Simulation summary

At the derived from r²SCAN, and from the RPA on the lowest face (on RPBE's orbitals, with r²SCAN's relaxation) level, Ruddlesden-Popper Sr<sub>2</sub>ZrO<sub>4</sub> shows a Griffith critical stress intensity factor from the random-phase approximation of 0.6 MPa √m.